DFT results

| Compound | Space group | System | Functional | Result |
|---|---|---|---|---|
| Zn4P6N12S | I-43m, No. 217 | [111] axis strained uniaxially by -4.5% | DFT-PBEsol | energy relative to the unstrained cell 18.14 meV/atom; uniaxial stress, positive in tension -10.23 GPa |
| CaNiF6 | R-3, No. 148 | [1-100] axis strained uniaxially by +3% | DFT (LDA) | energy relative to the unstrained cell 0.835 meV/atom; uniaxial stress, positive in tension 0.733 GPa |
| GaAl2P3 | P3m1, No. 156 | [0001] axis strained uniaxially by -2.4% | AM05 | energy relative to the unstrained cell 5.607 meV/atom; uniaxial stress, positive in tension -3.622 GPa |
| sinoite (disilicon dinitride oxide) | - | +1.5% (001) biaxial strain | PET-OMAD-S (machine-learned potential) | energy relative to the unstrained cell 5.764 meV/atom; mean in-plane stress, positive in tension 5.051 GPa |
| B4N2PAs | R3m, No. 160 | [0001] axis strained uniaxially by -1.5% | DFT-r2SCAN | energy relative to the unstrained cell 3.826 meV/atom; uniaxial stress, positive in tension -8.915 GPa |
| TiMnRhGe | F-43m, No. 216 | +0.8% (001) biaxial strain | MACE-MPA-0 (machine-learned potential) | energy relative to the unstrained cell 1.145 meV/atom; mean in-plane stress, positive in tension 1.655 GPa |
| KNaTiF6 | P312, No. 149 | +1% (10-10) biaxial strain | PET-OMat-S (machine-learned potential) | energy relative to the unstrained cell 0.369 meV/atom; mean in-plane stress, positive in tension 0.339 GPa |
| zinc selenide | P63mc, No. 186 | [11-20] axis strained uniaxially by -1.6% | Stillinger-Weber (force field) | energy relative to the unstrained cell 1.292 meV/atom; uniaxial stress, positive in tension -1.131 GPa |
| NbVFe | Imma, No. 74 | (010)-plane biaxial strain: +2.4%, cell clamped out of plane | PET-OMat-S (machine-learned potential) | energy relative to the unstrained cell 17.64 meV/atom; mean in-plane stress, positive in tension 7.959 GPa |
| IrSb3 | Im-3 | -1.6% biaxial strain in the (111) plane | DFT-r2SCAN | energy relative to the unstrained cell 8.716 meV/atom; mean in-plane stress, positive in tension -3.519 GPa |
| MgZn3Se2Te2 | P3m1 | -3.6% biaxial strain in the (0001) plane, other dimensions held | SevenNet-0 (machine-learned potential) | energy relative to the unstrained cell 23.93 meV/atom; mean in-plane stress, positive in tension -4.160 GPa |
| Sr2OPo | P4/nmm | +1.5% shear strain between [001] and [110] | DFT-PBEsol | energy relative to the unstrained cell 0.278 meV/atom; shear stress 0.218 GPa |